Calculated properties

Crystal, Symmetry, Method, Result
monoclinic ScNi₃Ga₂, C2/m, DFT (r2SCAN), unit-cell volume 320.6 Å³; number of formula units Z 4; volume per atom 13.36 Å³
tetragonal Mg₂SiSb₂Te, I4̄m2, r2SCAN+rVV10, unit-cell volume (12 atoms) 371.4 Å³
LuGeBi, Cmcm, DFT-PBEsol, unit-cell volume (Z = 4) 284.6 Å³; volume per atom 23.72 Å³
rhombohedral GeAs₂Te₄, R3̄m, DFT (r2SCAN), unit-cell volume (hexagonal axes) 601.2 Å³; number of formula units Z 3; volume per atom 28.63 Å³
BaScPd2Ga2, P-3m1, rev-vdW-DF2, unit-cell volume (Z = 1) 133.4 Å³
monoclinic ordered Mg₀.₅Zn₀.₅Cl₂, P2/m, PET-MAD-S 1.6+D3(BJ) (machine-learned potential), unit-cell volume 128.1 Å³; number of atoms in the cell 6
RuCoPdSi6, I4mm, PET-OMat-S (machine-learned potential), unit-cell volume 264.8 Å³; number of formula units Z 2
Cs2SnGeBr6, P21/m, DFT (r2SCAN), unit-cell volume 802.6 Å³; number of formula units Z 2
tetragonal Cs₂Sr₂BiAs, P4mm, r2SCAN+rVV10, unit-cell volume 268.1 Å³; number of atoms in the cell 6
monoclinic AlNb₂Mo₂W, Cm, DFT (r2SCAN), unit-cell volume (Z = 4) 390.8 Å³
V4Be2C5, P-3m1, DFT (r2SCAN), unit-cell volume (11 atoms) 91.41 Å³
monoclinic BaLaPt₂Si₂, P2₁, DFT (r2SCAN), unit-cell volume (12 atoms) 281.6 Å³; volume per atom 23.47 Å³
rhombohedral Ga₅BN₆, R3, MACE-MPA-0+D3(BJ) (machine-learned potential), "unit-cell volume (hexagonal axes, 36 atoms) 368.4 Å³; volume per atom 10.23 Å³"
orthorhombic Sr₃Ag₂Sn, Cmmm, DFT (r2SCAN), unit-cell volume 370.2 Å³; number of formula units Z 2
α-AlF₃, -, DFT (LDA), "unit-cell volume (hexagonal axes, Z = 6) 244.9 Å³; volume per atom 10.21 Å³"
orthorhombic Hg₂NbMoSe₄, Pmm2, optB88-vdW, unit-cell volume (8 atoms) 192.0 Å³; volume per atom 24.00 Å³
HfMoGe, Pnma, r2SCAN+D3(BJ), unit-cell volume (12 atoms) 202.2 Å³
ScMg5Pt6Sn3, P3m1, DFT-PBE, unit-cell volume (15 atoms) 293.7 Å³; volume per atom 19.58 Å³
orthorhombic Cs₂GaP, Fmmm, DFT (r2SCAN), unit-cell volume 1203 Å³; number of formula units Z 8
tetragonal PbCaW₂S₆, P4/mmm, DFT-PBEsol, unit-cell volume 206.4 Å³; number of formula units Z 1
rhombohedral CsMg₂Cd₂P₃, R3̄m, hybrid DFT (HSE06), "unit-cell volume (hexagonal axes, 24 atoms) 613.6 Å³"
cubic LiAuCuGa, F4̄3m, PET-OMat-S (machine-learned potential), unit-cell volume 231.6 Å³; number of formula units Z 4
trigonal PbSiC₂, P3m1, DFT-PBE, unit-cell volume 115.0 Å³; number of atoms in the cell 8
rhombohedral Mg₂Be₁₇, R3̄m, DFT (r2SCAN), unit-cell volume (hexagonal axes) 531.8 Å³; number of atoms in the cell 57
orthorhombic GeSi₂O₆, C222, DFT-PBE, unit-cell volume 267.2 Å³; number of atoms in the cell 18; volume per atom 14.85 Å³
tetragonal HfSiSe, P4/nmm, DFT (r2SCAN), unit-cell volume 115.2 Å³; number of atoms in the cell 6
trigonal Ti₃Si₅C₈, P3m1, MACE-MPA-0 (machine-learned potential), unit-cell volume (16 atoms) 184.0 Å³
monoclinic Cd₄S₃Se, Cm, PET-OMAD-S (machine-learned potential), unit-cell volume 409.1 Å³; number of formula units Z 2
tetragonal LaRuGe₃, I4mm, DFT (r2SCAN), unit-cell volume (10 atoms) 199.5 Å³
trigonal SbGa₃N₂As₂, P3m1, hybrid DFT (HSE06), unit-cell volume 136.2 Å³; number of atoms in the cell 8
trigonal Ca₂MgH₆, P3̄m1, DFT (r2SCAN), unit-cell volume (Z = 1) 93.14 Å³
PbCd3SeTe3, Pmm2, DFT (r2SCAN), unit-cell volume 291.3 Å³; number of atoms in the cell 8; volume per atom 36.41 Å³